Calculated properties

TiOF2 (titanium oxyfluoride) (P4/mmm) was studied in DFT (LDA), where its elastic stiffness constant C33 equals 564.5 GPa, its elastic stiffness constant C44 equals 44.71 GPa, its VRH Poisson's ratio equals 0.287, its longitudinal wave velocity of the polycrystalline aggregate equals 9.030 km s⁻¹, its polycrystalline transverse sound velocity equals 4.931 km s⁻¹ and its Debye characteristic temperature from elastic data equals 686.2 K. As measured, CaMoO4 (scheelite, I41/a) has a bulk modulus of 81.5 GPa (298 K, isothermal, K' fixed at 4, high-pressure X-ray diffraction). CaMoO4 (calcium molybdate) (I41/amd) was studied in DFT-r2SCAN, where its bulk modulus equals 80 GPa. Within r²SCAN+U, bastnäsite-(Ce) (cerium fluorocarbonate) is found to have a separation of the two highest valence bands in the VBM spin channel of 0.00 eV and an absolute VBM↑–VBM↓ separation of 1.92 eV. Ba3Si (Pnma) was studied in r²SCAN+rVV10, where its DOS at the Fermi level equals 0.43 per eV per atom. Li2IrSi3 (P63/mmc) was studied in PBEsol with spin–orbit coupling, where its resistivity temperature coefficient α at 300 K equals 0.40 % per K, its specific electrical resistance at 77 K equals 3.8 μΩ·cm, its current-weighted average electron MFP ⟨ℓ⟩ at 300 K equals 5.5 nm, its τ_Drude (300 K) equals 8.9 fs, its κ_el at 300 K from the Wiedemann–Franz relation equals 21 W/m-K and its intraband plasma frequency Ω_p equals 3.9 eV. V2S3 (vanadium(III) sulfide) (R-3c) (at 6 GPa) was studied in DFT-r2SCAN, where its lowest optical phonon frequency at Γ (imaginary shown as negative) equals 132.9 cm-1. Within DFT-r2SCAN, Pt6Cu3Al (P21/m) is found to have an occupation n_5d per Pt atom of 9.1, a centre of gravity of the occupied Pt 5d states with respect to the Fermi energy of -3.35 eV, an occupation n_3d per Cu atom of 9.7, a centre of gravity of the occupied Cu 3d states with respect to the Fermi energy of -2.32 eV, an occupation n_3p per Al atom of 2.2 and a centre of gravity of the occupied Al 3p states with respect to the Fermi energy of -4.99 eV. Within DFT-r2SCAN, La2Ge2Si (C2/m) is found to have a CIE 1976 lightness of 76, a CIE 1976 a* coordinate of 0.00, a color parameter b* of 3 and a C* of 3. GaAl2As3 (I-4m2) (+1.2% biaxial strain in the (110) plane) was studied in DFT-r2SCAN, where its lowest optical phonon frequency at Γ (imaginary shown as negative) equals 80.67 cm-1, its isotropic average of the lattice thermal conductivity tensor at 300 K equals 42.13 W/m-K, its κ_ph(300 K) perpendicular to the c axis equals 46.41 W/m-K and its isotopically pure lattice thermal conductivity κ_pure at 300 K, averaged over x, y and z equals 42.77 W/m-K. Within r²SCAN+U, Lu2MgCrO6 (P-1) is found to have an electron effective mass at 6° from the a axis of 2.0 m_e and an electron effective mass at 6° from the normal to the ac plane of 14 m_e. BaAlBO4 (Cm) was studied in DFT-r2SCAN (remark: without LO-TO splitting), where its highest optical phonon frequency at Γ equals 993 cm-1. Within phonons alone in r²SCAN, at 300 K, Sc2BeB3 (P6/mmm) (spin-orbit: if heavy) is found to have a resistivity due to electron-phonon scattering at 300 K of 20.77 μΩ·cm and a conduction-electron mean free path at 300 K calculated with r2SCAN plus any correction for spin-orbit interaction of 7.1 nm. Interstitial Hf in Ba2Hf3O8 (C2/m) (in the growth that favours it most) was studied in r²SCAN with HSE06 band edges (remark: further charges may be stable), where its E_form (E_F at midgap) equals -2.55 eV. Within DFT-r2SCAN, Cd3Hg3Se2Te4 (Cm) is found to have a shortest Se–neighbor distance in the first coordination shell of 2.663 Å and a longest Se bond length in the first coordination shell of 2.723 Å. Within DFT-r2SCAN, Sc2Pt3AuSi4 (P-4m2) is found to have a stiffness coefficient c11 of 200 GPa, a stiffness coefficient c12 of 122 GPa, a stiffness coefficient c13 of 160 GPa, a stiffness coefficient c33 of 213 GPa, a stiffness coefficient c44 of 42.9 GPa and a stiffness coefficient c66 of 29.7 GPa. HfRuRhGe (I-4m2) was studied in DFT-r2SCAN, where its size of the Ge NMR quadrupolar coupling C_Q equals 4.30 MHz and its frequency of the uppermost Ge NQR line equals 0.717 MHz. Mn2Hf3S8 (C2/m) was studied in DFT-r2SCAN, where its u_rms(Mn) along a at 298 K equals 0.108 Å, its rms displacement u_rms of Mn along [010] at T = 298 K equals 0.108 Å, its root-mean-square displacement of manganese along the c axis at 298 K equals 0.111 Å, its u_rms(Hf) along a at 298 K equals 0.100 Å, its rms displacement u_rms of Hf along [010] at T = 298 K equals 0.095 Å and its root-mean-square displacement of hafnium along the c axis at 298 K equals 0.088 Å. Within r²SCAN+rVV10, AgGe2TeSe2 (Cmc21) is found to have an EFG tensor eigenvalue V_zz for Ag of 5.59 ×10²¹ V/m², an electric field gradient asymmetry η at the silver nucleus of 0.00, an EFG tensor eigenvalue V_zz for Ge of -2.80 ×10²¹ V/m², an electric field gradient asymmetry η at the germanium nucleus of 0.45, a size of the Ge NMR quadrupolar coupling C_Q of 13.3 MHz and a frequency of the uppermost Ge NQR line of 2.17 MHz. Rb2PuCl6 (P63mc) was studied in r²SCAN+rVV10, where its ΔE_hull equals 0.0 meV/atom, its energy of cohesion equals 3.76 eV atom⁻¹, its density ρ equals 3.91 g/cc and its formation enthalpy with spin-orbit coupling equals -2.308 eV atom⁻¹. TiTaCrMn (F-43m) was studied in DFT-r2SCAN, where its real part of the dielectric function at 633 nm equals 16 and its imaginary part of the relative permittivity at 633 nm equals 21. Ti5AuAl2 (I4/mmm) was studied in DFT-r2SCAN, where its (ρλ)_max (worst transport axis) equals 69.3 ×10⁻¹⁶ Ω m². Within DFT-r2SCAN, ordered Ta0.5Nb0.5Ir (P4/mmm) is found to have a volume of 15.8 A^3/atom. Within r²SCAN+rVV10, amorphous Si79Al21 oxynitride with 32% N (remark: a learned potential made the glass) is found to have a c_v (harmonic, 100 K) of 0.219 kJ/(kg K), a c_v (harmonic, 150 K) of 0.376 kJ/(kg K), a c_v (harmonic, 200 K) of 0.513 kJ/(kg K), a c_v (harmonic, 250 K) of 0.630 kJ/(kg K), a c_v (harmonic, 300 K) of 0.728 kJ/(kg K) and a c_v (harmonic, 400 K) of 0.876 kJ/(kg K). LiZrSe2 (P-3m1) (-0.75% uniaxial strain along [0001]) was studied in HSEsol, where its calculated electronic band gap equals 0.00 eV. The Ru 3d core level of WRu7 (P-6m2) (reference: ruthenium, in space group 194) was studied in DFT-r2SCAN, where its BE relative to E_F equals 279.80 eV, its core-level binding energy shift equals -0.20 eV, its core-level shift excluding final-state screening equals -0.25 eV and its screening contribution to ΔE_B equals 0.05 eV. Within r²SCAN+rVV10, YSc3Te2 (C2/m) is found to have a J_s of 0.084 T and a DOS spin polarization at E_F of -8 %. Within DFT-r2SCAN, a Rh dopant on an Al site in O-Al glass (40 at.% Al, balance O) (mean over sites, Fermi level at the valence band's top, against fcc Rh and fcc Al) (remark: the same calculation in HSE06 failed its lab check; a learned potential made the glass) is found to have a formation energy of the +1 charge state of 6.79 eV, a formation energy of the 0 charge state of 7.49 eV, a formation energy of the -1 charge state of 9.87 eV and a formation energy of the -2 charge state of 13.68 eV. MgBeSe2 (I-42d) (temperature: 300) was studied in r²SCAN+rVV10, where its r2SCAN Boltzmann-transport lattice thermal conductivity κ_l along the best-conducting direction at 300 K equals 19.29 W/m-K, its mean κ_lat at 300 K with no phonon–isotope scattering (r2SCAN phonon BTE) equals 20.34 W/m-K, its four-phonon scattering fraction for heat-carrying modes at 300 K from the Boltzmann transport equation with r2SCAN equals 7.8 %, its Λ at κ_cum/κ_L = 0.5 (r2SCAN phonon BTE, 300 K) equals 108.1 nm, its r2SCAN-BTE κ_l ∥ a at 300 K equals 19.29 W/m-K and its lattice contribution to the thermal conductivity along b at 300 K (Boltzmann transport, r2SCAN meta-GGA) equals 19.29 W/m-K. Within DFT-r2SCAN, Ti5SnGa2O2 (Amm2) is found to have a density ρ of 5.919 g/cc, an average nearest-neighbor distance ⟨d_NN⟩ of 2.259 Å, a lattice parameter a of 9.357 Å, a lattice parameter b of 2.948 Å, a c-axis lattice parameter of 10.77 Å and a ⟨d⟩ from the Sn site to its 2 NNs of 2.888 Å. C12H18Al2Cl6S2 (C2/c) was studied in r²SCAN+rVV10, where its ΔE_hull equals 57 meV/atom, its energy of cohesion equals 4.36 eV atom⁻¹ and its density ρ equals 1.59 g/cc. Sn3AsTeS (P21/m) was studied in r²SCAN+rVV10, where its centre of gravity of the occupied As 4p states with respect to the Fermi energy equals -3.02 eV, its occupation n_5s per Te atom equals 1.8, its centre of gravity of the occupied Te 5s states with respect to the Fermi energy equals -11.41 eV, its occupation n_5p per Te atom equals 4.3, its centre of gravity of the occupied Te 5p states with respect to the Fermi energy equals -2.95 eV and its occupation n_3p per S atom equals 4.6. Ti2WAl2 (C2/m) (-1.2% biaxial strain in the (001) plane) was studied in EAM (force field) (remark: doubtful: it relaxed to a cell whose proportions differ from the given one's by over 8%), where its strain-induced change in total energy equals 2.684 meV/atom and its average in-plane stress (tensile positive) equals -2.030 GPa.